Calculated properties

Q: What does PET-MAD-S 1.6 (machine-learned potential) give for AuZn5 (space group Cmmm)?
A: The unit cell volume (Z = 2) is 176.3 Å³.

Q: What does B3LYP give for CaO?
A: The cell volume is 113.5 Å³ and the number of formula units Z is 4.

Task: estimate the DFT-r2SCAN result for ordered CdS0.75Se0.25 (space group Cm).
Answer: cell volume V 419.3 Å³ and number of atoms in the cell 16

Task: estimate the r2SCAN+SOC result for Pd3Si2 (space group R-3m).
Answer: volume of the conventional unit cell (hexagonal axes) 214.7 Å³, number of atoms in the cell 15 and volume per atom 14.31 Å³

Task: estimate the EAM (force field) result for TaCoNi2Al2 (space group Amm2).
Answer: cell volume V (Z = 2) 165.9 Å³

Task: estimate the r2SCAN+U+rVV10 result for RbTl2VI6 (space group R3).
Answer: volume of the conventional unit cell (hexagonal axes) 1281 Å³ and number of atoms in the cell 30

Task: estimate the DFT-HSE06 result for SrSnO3 (space group R-3).
Answer: cell volume V (hexagonal axes) 439.5 Å³ and number of formula units Z 6

Task: estimate the DFT-PBE result for SiO2 (space group C2/c).
Answer: unit-cell volume 373.9 Å³, number of atoms in the cell 24 and volume per atom 15.58 Å³

Q: What does r2SCAN+D4 give for yellow InCl?
A: The volume of the conventional unit cell is 1933 Å³ and the number of formula units Z is 32.

Q: What does r2SCAN+rVV10 give for K2CdNpSe4 (space group P2/m)?
A: The cell volume V is 226.2 Å³, the number of atoms in the cell is 8 and the volume per atom is 28.27 Å³.

Q: What does DFT-PBEsol give for V3Ni (space group Pm-3n)?
A: The volume of the unit cell is 98.00 Å³ and the number of formula units Z is 2.

Q: What does optB86b-vdW give for CoNiSn8 (space group C222)?
A: The cell volume V (20 atoms) is 449.8 Å³.